{"formula": "Si₇C", "sg": "No. 6", "xc": "optB88-vdW", "unit cell volume [Å³]": 140.8, "number of formula units Z": 1}
{"formula": "Co₃Cu", "sg": "No. 164", "xc": "MEAM (force field)", "unit cell volume [Å³]": 90.12, "number of formula units Z": 2}
{"formula": "Ruddlesden-Popper strontium orthotitanate", "xc": "HSE", "cell volume V (Z = 2) [Å³]": 189.0}
{"formula": "Mg₂NbO₃", "sg": "No. 164", "xc": "r²SCAN", "unit cell volume (Z = 1) [Å³]": 58.05}
{"formula": "CsGdZnTe₃", "sg": "No. 63", "xc": "GGA-PBEsol", "unit-cell volume (24 atoms) [Å³]": 849.1}
{"formula": "CuAlTi₂O₆", "sg": "No. 146", "xc": "r²SCAN", "volume of the conventional unit cell (hexagonal axes) [Å³]": 293.3, "number of atoms in the cell": 30, "volume per atom [Å³]": 9.776}
{"formula": "AgRuO₃", "sg": "No. 167", "xc": "r²SCAN", "unit cell volume (hexagonal axes) [Å³]": 334.2, "number of formula units Z": 6}
{"formula": "wurtzite aluminum antimonide", "xc": "PW91", "volume of the conventional unit cell [Å³]": 119.9, "number of atoms in the cell": 4}